DFT results

1. BaCdSn₂O₆ (space group R32): LC-ωPBE calculated electronic band gap 7.96 eV
2. C₂₂H₁₈Cr₂HgO₁₀ (space group P1̄): DFT-HSE06 calculated electronic band gap 3.39 eV
3. Cd2ScPd3 (space group P4/mmm): DFT-HSE06 calculated electronic band gap 0.00 eV
4. Na₂GeCl₄ (space group Cmmm): DFT-r2SCAN calculated electronic band gap 3.43 eV
5. AlNH₂ (space group Cm): PBEsol+D3 calculated electronic band gap 3.78 eV
6. KLi₂Sb₃S₆ (space group C2/m): DFT-HSE06 calculated electronic band gap 1.14 eV
7. Na₂SrGeBr₆ (space group R3): DFT-HSE06 calculated electronic band gap 4.50 eV
8. CdS₁₋ₓTeₓ (x = 0.1) (space group P6₃mc), random solid solution: DFT-HSE06 calculated electronic band gap 1.98 eV
9. Pb₂GdSbO₆ (space group C2/m): DFT-HSE06 calculated electronic band gap 3.26 eV
10. MnFe₈Pt₂Pd (space group Amm2), shear strain of +2.25% between the [001] and [010] directions: DFT-PBEsol (remark: not the ground state) calculated electronic band gap 0.00 eV
11. MoRh₃Al₂ (space group P4/mmm), +1.5% strain along [001], no Poisson relaxation: DFT-HSE06 calculated electronic band gap 0.00 eV
12. W₂NiP₃ (space group C2/m), (100) facet, 6.1 Å slab: DFT-PBEsol calculated electronic band gap 0.00 eV
13. one-dimensional long-period superstructure PdCu₃ (space group P4/mmm): DFT-r2SCAN calculated electronic band gap 0.00 eV; vs experiment: PdCu3 (Fm-3m): band gap 0 eV (a metal, no gap)
14. Cd2SnGeAs4 (space group I-42m): DFT-PBEsol calculated electronic band gap 0.00 eV
15. K₂Hg(BrO₃)₂(NO₃)₂ (space group Pnnm): DFT-HSE06 calculated electronic band gap 4.20 eV
16. CuZrP₂ (space group P4/nmm), (100) facet, 3.6 Å slab: DFT-HSE06 calculated electronic band gap 0.00 eV
17. CsKTe (space group F4̄3m): DFT-HSE06 calculated electronic band gap 2.64 eV
18. Ca₂HgGe (space group Fm3̄m): DFT-HSE06 (remark: doubtful: the gap is so narrow that the bands may be crossed or inverted) calculated electronic band gap 0.05 eV
19. C11H11ClN2O2S (space group P-1): DFT-HSE06 calculated electronic band gap 3.91 eV
20. Al₄O₄I₃Br (space group Cm), fixed Sc₄O₄I₃Br cell: DFT (LDA) calculated electronic band gap 1.46 eV
21. NiCu6Al7 (space group P2/m): r²SCAN+rVV10 calculated electronic band gap 0.00 eV
22. MoTlOCl₄ (space group C2), nanosheet, 1 monolayer: PBEsol+DMFT calculated electronic band gap 0.54 eV
23. Cd(BF4)2 (space group C2/c): DFT-HSE06 calculated electronic band gap 8.24 eV
24. BiGaO₃ (space group Cm), pressurized to 3 GPa: DFT-HSE06 calculated electronic band gap 3.24 eV